Calculations on LiPtCu6 [Fm-3m] with r²SCAN yield a unit-cell volume of 388.5 Å³, a number of atoms in the cell of 32 and a volume per atom of 12.14 Å³.
Calculations on LaLuSe₃ [No. 63] with r2SCAN+rVV10 yield a volume of the conventional unit cell of 530.0 Å³ and a number of formula units Z of 4.